Simulation summary

| compound | symmetry | measured | method | result |
|---|---|---|---|---|
| ZrSnO4 | I-4m2 | - | r²SCAN | electronic part of the relative permittivity (ε_el) 3.94; vibrational part of the static dielectric constant 7.07; real part of the refractive index 1.99; birefringence 0.010; normal-incidence reflectance below the band gap 0.109; electronic polarisability 9.98 Å³ per formula unit |
| hexagonal W3Se2S4 | No. 187 | - | HSE06 | electronic part of the relative permittivity (ε_el) 10.2; real part of the refractive index 3.19; birefringence 1.385; normal-incidence reflectance below the band gap 0.274; electronic polarisability 31.6 Å³ per formula unit |
| monoclinic HfSn(PO4)2 | No. 12 | - | HSE06 | electronic part of the relative permittivity (ε_el) 3.25; real part of the refractive index 1.80; birefringence 0.075; normal-incidence reflectance below the band gap 0.082; electronic polarisability 17.1 Å³ per formula unit |
| monoclinic Mg3Si4O10(O2) | No. 9 | - | r2SCAN and r2SCAN+rVV10 | electronic part of the relative permittivity (ε_el) 2.43; vibrational part of the static dielectric constant 3.62; real part of the refractive index 1.56; birefringence 0.040; normal-incidence reflectance below the band gap 0.048; electronic polarisability 17.6 Å³ per formula unit |
| orthorhombic Ga2GeO4 | No. 40 | - | HSE06 | electronic part of the relative permittivity (ε_el) 3.39; real part of the refractive index 1.84; birefringence 0.096; normal-incidence reflectance below the band gap 0.088; electronic polarisability 10.9 Å³ per formula unit |
| rhombohedral Ca6N2Te3 | No. 167 | - | HSE06 | electronic part of the relative permittivity (ε_el) 5.81; real part of the refractive index 2.41; birefringence 0.056; normal-incidence reflectance below the band gap 0.171; electronic polarisability 39.7 Å³ per formula unit |
| y-Y2Si2O7 | - | Y2Si2O7 (phase not stated): refractive index = 1.744 (at 589 nm, greatest principal value) | r²SCAN | electronic part of the relative permittivity (ε_el) 3.08; vibrational part of the static dielectric constant 9.27; real part of the refractive index 1.76; birefringence 0.019; normal-incidence reflectance below the band gap 0.075; electronic polarisability 14.1 Å³ per formula unit |
| orthorhombic SiTe2 | No. 72 | - | HSE06 | electronic part of the relative permittivity (ε_el) 7.09; real part of the refractive index 2.66; birefringence 0.636; normal-incidence reflectance below the band gap 0.206; electronic polarisability 16.6 Å³ per formula unit |